Simulation summary

Within DFT (r2SCAN), Al$_{15}$Ti$_{17}$W$_{68}$ amorphous alloy (remark: a learned potential made the glass; some cells are partly ordered) is found to have a states at Fermi level of 0.68 per eV per atom and a bare Sommerfeld coefficient of 1.9 ×10⁻⁴ k_B/K per atom.

Ni$_9$Cu$_2$Ga (P4/mmm, no. 123) was studied in DFT (r2SCAN), where its energy above hull equals 42 meV/atom, its cohesive energy equals 4.43 eV/atom, its states at Fermi level equals 0.74 per eV per atom, its unenhanced Sommerfeld coefficient equals 20.9 mJ/(mol K²) and its density equals 9.27 g/cm³.

LaAuAl3 (I4mm) (element: Au) was studied in PBEsol, harmonic, where its ratio of the lowest phonon gap's upper edge to its lower (1 if there is no gap) by PBEsol equals 1.29, its zero-point energy by PBEsol equals 35.6 meV per atom, its vibrational entropy at 298 K by PBEsol equals 159.5 J/(mol K), its mean frequency of Au's vibrations by PBEsol equals 94 cm⁻¹, its mean force constant of Au by PBEsol equals 141 N/m and its root-mean-square displacement of Au along one axis at 0 K by PBEsol equals 0.0334 Å.

Within PBEsol+DMFT, Y2RuZnC (P4/mmm) is found to have an electronic heat capacity coefficient γ of 3.130 mJ/(mol K²).

V$_2$Ru$_3$ (I4/mmm, no. 139) was studied in PBEsol+DMFT, where its electronic heat capacity coefficient γ equals 11.590 mJ/(mol K²).

Within PBEsol+DMFT, CdNi$_2$Si$_2$ (I4/mmm, no. 139) is found to have an electronic heat capacity coefficient γ of 5.950 mJ/(mol K²).

Cu$_2$InSe$_2$S (Cc, no. 9) was studied in DFT (r2SCAN), where its energy above hull equals 4 meV/atom, its cohesive energy equals 3.51 eV/atom, its states at Fermi level equals 0.48 per eV per atom, its unenhanced Sommerfeld coefficient equals 6.84 mJ/(mol K²) and its density equals 5.46 g/cm³.

Sc$_2$InSi (P2$_1$/m, no. 11) was studied in DFT (r2SCAN), where its energy above hull equals 106 meV/atom, its cohesive energy equals 4.39 eV/atom, its states at Fermi level equals 0.65 per eV per atom, its unenhanced Sommerfeld coefficient equals 6.16 mJ/(mol K²) and its density equals 4.56 g/cm³.